Simulation summary

r2SCAN+rVV10 predicts that I4Na2Pb (Cmmm) has a rms displacement at 298 K (Na, a) of 0.180 Å, a rms displacement at 298 K (Na, b) of 0.188 Å, a rms displacement at 298 K (Na, c) of 0.175 Å, a rms displacement at 298 K (Pb, a) of 0.165 Å, a rms displacement at 298 K (Pb, b) of 0.155 Å and a rms displacement at 298 K (Pb, c) of 0.141 Å.